Calculated properties

We ran evGW0@PBEsol on AsS2 (C2/m) (+1% uniaxial strain along [010]) and found that its theoretical direct gap E_g,dir is 2.007 eV.

When Cs₂BaCd₂Se₄ (C2/m, No. 12) (ε = +3.6% along [100], all other strain components zero) is calculated with DD-RSH-CAM, the theoretical direct gap E_g,dir is 3.105 eV.

When LiZrRhPb (F4̄3m, No. 216) is calculated with DD-RSH-CAM, the theoretical direct gap E_g,dir is 2.080 eV.

We ran GGA-PBEsol on HgSc₂Se₂Te₂ (C2, No. 5) (under biaxial strain of +3% in the (001) plane) and found that its theoretical direct gap E_g,dir is 1.353 eV.

We ran M05 on AgBaCoH₆ (F4̄3m, No. 216) (using the NaBaCoH₆ cell parameters) and found that its theoretical direct gap E_g,dir is 4.773 eV.

When BiNO₂F₆ (Cmmm, No. 65) (under 6 GPa) is calculated with HSEsol, the theoretical direct gap E_g,dir is 5.248 eV.

We ran vdW-DF-C09 on ordered TlOCl₀.₅Br₀.₅ (Pmm2, No. 25) and found that its theoretical direct gap E_g,dir is 0.911 eV.

Experiment gives CdSnO3 (R-3) a band gap of 3.07 eV (ilmenite). When ilmenite cadmium metastannate (R3̄, No. 148) is calculated with r²SCAN, the theoretical direct gap E_g,dir is 1.852 eV.

When ordered CsBa₀.₅Sr₀.₅TeF (P4mm, No. 99) is calculated with mTASK, the theoretical direct gap E_g,dir is 3.172 eV.

We ran M11 on NbFeSb (F-43m) (-3% biaxial strain in the (001) plane) and found that its theoretical direct gap E_g,dir is 6.953 eV.

When ordered NaCaP₀.₅As₀.₅ (P4mm, No. 99) is calculated with vdW-DF3-opt1, the theoretical direct gap E_g,dir is 1.391 eV.

We ran GGA-PBEsol on AlB₂As₃ (P6₃mc, No. 186) (remark: doubtful: the gap is so narrow that the bands may be crossed or inverted) and found that its theoretical direct gap E_g,dir is 0.476 eV.

When Sr₃MoO₆ (C2/m, No. 12) is calculated with B3LYP, the theoretical direct gap E_g,dir is 4.222 eV.

When PtSeSO8 (Cm) (+0.8% biaxial strain in the (010) plane) is calculated with HISS, the theoretical direct gap E_g,dir is 4.642 eV.

When a (010) slab of BaI₄ (P1̄, No. 2) (slab thickness = 15.7 Å) is calculated with HLE17, the theoretical direct gap E_g,dir is 1.565 eV.

We ran r²SCAN on aluminium monoselenide (I4/mmm, No. 139) (using the InSe cell parameters) and found that its theoretical direct gap E_g,dir is 0.811 eV.

When ordered GaAs₀.₈₇₅Sb₀.₁₂₅ (P4̄m2, No. 115) is calculated with HSE06, the theoretical direct gap E_g,dir is 1.127 eV.

When Hf3PtSe8 (P-3m1) is calculated with LDA, the theoretical direct gap E_g,dir is 0.978 eV.

When YInOSe₂ (P4/nmm, No. 129) is calculated with r²SCAN, the theoretical direct gap E_g,dir is 1.168 eV.

We ran HSE06 on ZnCd2O3 (Cc) and found that its theoretical direct gap E_g,dir is 1.256 eV and its hole conductivity effective mass (directional harmonic mean) is 0.512 m0.

We ran DD-r²SCANH on ordered GaP₀.₈Sb₀.₂ (Imm2, No. 44) (+1% biaxial strain parallel to (100), zero out-of-plane strain) and found that its theoretical direct gap E_g,dir is 1.382 eV.

When ordered In₀.₄Al₀.₆As₀.₆Sb₀.₄ (Imm2, No. 44) (under biaxial strain of +0.5% in the (001) plane) is calculated with HSE06, the theoretical direct gap E_g,dir is 1.040 eV, the ΔE vs. the undeformed cell is 0.386 meV per atom and the ⟨σ_∥⟩ (tension positive) is 0.453 GPa.

We ran HSE06 on Cs₂TlVSe₄ (I4̄2m, No. 121) (uniaxially strained by -2.25% along [110]) and found that its theoretical direct gap E_g,dir is 2.555 eV.

When ordered Cu₂ZnSi₀.₅Ge₀.₅S₄ (Pm, No. 6) (using the Cu₄Cd₂SiGeS₈ cell parameters) is calculated with HSE06, the theoretical direct gap E_g,dir is 1.871 eV.